{"formula": "Pt3Cu3Ga2", "sg": "Pmmm", "xc": "DFT (r2SCAN)", "interband ε2 (0.5 eV)": 55, "interband ε2 (0.75 eV)": 65, "interband ε2 (1 eV)": 43, "interband ε2 (1.25 eV)": 34, "interband ε2 (1.5 eV)": 27, "interband ε2 (2 eV)": 20}